compound, space group, method, result
Li3MoO4, No. 2, r2SCAN, conventional cell volume 143.5 Å³; number of atoms in the cell 16
rock-salt lanthanum antimonide, -, r2SCAN, cell volume V (Z = 4) 282.4 Å³
Ba4Al2Te2S5, P4/mbm, r2SCAN, cell volume V (Z = 2) 748.8 Å³; volume per atom 28.80 Å³
Zr5Si4, Pnma, r2SCAN, conventional cell volume (36 atoms) 667.4 Å³
W4Si3Ge5, Imm2, HISS+SOC, cell volume 339.3 Å³; number of atoms in the cell 24; volume per atom 14.14 Å³
CaGe2Sn3O6, Cm, MACE-MPA-0 (machine-learned potential), volume of the unit cell 448.1 Å³; number of formula units Z 2
RhSi2, No. 140, LDA, unit cell volume (12 atoms) 164.8 Å³
AlSiCN, No. 156, r2SCAN, volume of the conventional unit cell (4 atoms) 42.56 Å³
SrLaAl, No. 62, r2SCAN, unit cell volume (12 atoms) 396.5 Å³
Ca4VO5, R-3m, r2SCAN+U, "unit cell volume (hexagonal axes, Z = 6) 774.6 Å³"
W5Mo3, R32, LDA, volume of the conventional unit cell (hexagonal axes) 373.2 Å³; number of atoms in the cell 24
C16H10Cu3N7S3, No. 1, r2SCAN+rVV10, unit cell volume 468.0 Å³; number of formula units Z 1
antimonyl chloride, No. 129, PET-OMat-S+D3(BJ) (machine-learned potential), unit cell volume 105.1 Å³; number of atoms in the cell 6
CAtN, No. 160, PET-MAD-S 1.6+D3(BJ) (machine-learned potential), unit cell volume (hexagonal axes) 235.6 Å³; number of formula units Z 3
FeNi, Pm-3m, PBEsol, conventional cell volume (Z = 1) 22.05 Å³
Ti6Co2NiPd3, No. 65, HSE06, unit cell volume 337.6 Å³; number of atoms in the cell 24
YbHgPb, No. 194, r2SCAN, conventional cell volume 161.2 Å³; number of atoms in the cell 6; volume per atom 26.86 Å³
Ba3SnSeS3, No. 160, r2SCAN, "cell volume (hexagonal axes, 24 atoms) 800.2 Å³; volume per atom 33.34 Å³"
Sc6InSnC2, No. 225, MACE-MPA-0 (machine-learned potential), unit cell volume 743.3 Å³; number of formula units Z 4
rubidium hydride, No. 194, r2SCAN, unit-cell volume (Z = 2) 106.3 Å³
L21 ScCu2In, -, SevenNet-0 (machine-learned potential), cell volume (Z = 4) 263.8 Å³
V5Cu, No. 65, SG4, unit cell volume (Z = 2) 153.2 Å³
GaPO4, I-4, PBEsol+U, unit cell volume 169.9 Å³; number of atoms in the cell 12; volume per atom 14.16 Å³
Al4PAsSb2, No. 38, r2SCAN+D4, volume of the conventional unit cell 401.6 Å³; number of formula units Z 2
ZrTaV2Se6, C2/m, r2SCAN+rVV10, volume of the conventional unit cell 389.0 Å³; number of atoms in the cell 20
Zr2TiO6, P21/c, r2SCAN, cell volume 405.4 Å³; number of atoms in the cell 36
Y2Pt2Te5, P-1, r2SCAN+rVV10, unit cell volume 2152 Å³; number of formula units Z 8
GeBi2Te4, No. 119, PBEsol, unit-cell volume 453.4 Å³; number of formula units Z 2
Sr6AsP2, No. 58, r2SCAN+rVV10, volume of the unit cell (18 atoms) 710.3 Å³; volume per atom 39.46 Å³
MnZn, No. 51, r2SCAN, unit-cell volume 56.36 Å³; number of formula units Z 2
thallium indium disulfide, No. 166, RPBE, "cell volume (hexagonal axes, Z = 3) 310.9 Å³"
stannite-type CZGS, -, HSE06, unit cell volume 302.0 Å³; number of atoms in the cell 16